Simulation summary

When BaPb2F6 (space group Immm, No. 71) is calculated with GGA-PBEsol, the volume of the unit cell (18 atoms) is 320.4 Å³ and the volume per atom is 17.80 Å³.